hybrid DFT (HSE06) predicts that Cᵢ in O₆₀Sc₄₀ glass (remark: this method missed its lab check; a learned potential made the glass; often inside a band) has a standard deviation over sites of the vertical charge transition level above the VBM, charge +2 to +3 of 0.16 eV.